Computed values

hybrid DFT (HSE06) run on amorphous Si33.33O66.67 (at.%), Pt_Si center (remark: this method failed its lab check; a learned potential made the glass; HSE06 spreads holes too much in silica) finished: standard deviation of the (+1/0) charge transition level above the VBM across sites = 0.10 eV, standard deviation of the (0/-1) charge transition level above the VBM across sites = 0.39 eV, standard deviation of the (-1/-2) charge transition level above the VBM across sites = 0.41 eV
hybrid DFT (HSE06) run on amorphous Sr20Ti20O60 (at.%), N_i center (remark: this method failed its lab check; a learned potential made the glass) finished: standard deviation of the (+1/0) charge transition level above the VBM across sites = 0.32 eV, standard deviation of the (0/-1) charge transition level above the VBM across sites = 0.29 eV, standard deviation of the (-1/-2) charge transition level above the VBM across sites = 0.39 eV, standard deviation of the (-2/-3) charge transition level above the VBM across sites = 0.77 eV, standard deviation of the (+1/-1) charge transition level above the VBM across sites = 0.23 eV, standard deviation of the (-1/-3) charge transition level above the VBM across sites = 0.51 eV
hybrid DFT (HSE06) run on amorphous W25O75 (at.%), Mo_W center (remark: this method failed its lab check; a learned potential made the glass; the carrier often lies away from the defect) finished: standard deviation of the (-2/-3) charge transition level above the VBM across sites = 0.26 eV, standard deviation of the (0/-2) charge transition level above the VBM across sites = 0.23 eV, standard deviation of the (-1/-3) charge transition level above the VBM across sites = 0.18 eV
hybrid DFT (HSE06) run on amorphous Al40O60 (at.%), Ba_Al center (remark: this method failed its lab check; a learned potential made the glass; the carrier often lies away from the defect) finished: standard deviation of the (0/-1) charge transition level above the VBM across sites = 0.14 eV
hybrid DFT (HSE06) run on amorphous Ga2O3, Ta on Ga's site (remark: this method failed its lab check; a learned potential made the glass; often metastable) finished: standard deviation of the (+2/+1) charge transition level above the VBM across sites = 0.17 eV, standard deviation of the (+1/0) charge transition level above the VBM across sites = 0.25 eV, standard deviation of the (+2/0) charge transition level above the VBM across sites = 0.08 eV
hybrid DFT (HSE06) run on amorphous ZrSiO4, interstitial Ag (remark: this method failed its lab check; a learned potential made the glass) finished: standard deviation of the (+2/+1) charge transition level above the VBM across sites = 0.13 eV, standard deviation of the (+1/0) charge transition level above the VBM across sites = 0.43 eV, standard deviation of the (0/-1) charge transition level above the VBM across sites = 0.49 eV, standard deviation of the (+1/-1) charge transition level above the VBM across sites = 0.42 eV
hybrid DFT (HSE06) run on amorphous Si40N40O20 (at.%), Te_Si center (remark: this method failed its lab check in oxides; a learned potential made the glass) finished: standard deviation of the (0/-1) charge transition level above the VBM across sites = 0.91 eV
hybrid DFT (HSE06) run on amorphous La40O60 (at.%), P_La center (remark: this method failed its lab check; a learned potential made the glass) finished: standard deviation of the (+2/0) charge transition level above the VBM across sites = 0.17 eV
hybrid DFT (HSE06) run on amorphous Hf16.67Si16.67O66.67 (at.%), F_i center (remark: this method failed its lab check; a learned potential made the glass; the carrier often lies away from the defect) finished: standard deviation of the (0/-1) charge transition level above the VBM across sites = 0.22 eV
hybrid DFT (HSE06) run on amorphous Ge33.33O66.67 (at.%), Re_Ge center (remark: this method failed its lab check; a learned potential made the glass) finished: standard deviation of the (+2/+1) charge transition level above the VBM across sites = 0.26 eV, standard deviation of the (+1/0) charge transition level above the VBM across sites = 0.26 eV, standard deviation of the (0/-1) charge transition level above the VBM across sites = 0.37 eV
hybrid DFT (HSE06) run on amorphous Zr33.33O66.67 (at.%), Cu_i center (remark: this method failed its lab check; a learned potential made the glass) finished: standard deviation of the (+3/+2) charge transition level above the VBM across sites = 0.30 eV, standard deviation of the (+2/+1) charge transition level above the VBM across sites = 0.34 eV, standard deviation of the (+1/0) charge transition level above the VBM across sites = 0.27 eV, standard deviation of the (0/-1) charge transition level above the VBM across sites = 0.28 eV, standard deviation of the (+1/-1) charge transition level above the VBM across sites = 0.26 eV
hybrid DFT (HSE06) run on amorphous La20Al20O60 (at.%), Hf_La center (remark: this method failed its lab check; a learned potential made the glass) finished: standard deviation of the (+1/0) charge transition level above the VBM across sites = 0.32 eV, standard deviation of the (0/-1) charge transition level above the VBM across sites = 0.28 eV, standard deviation of the (+1/-1) charge transition level above the VBM across sites = 0.14 eV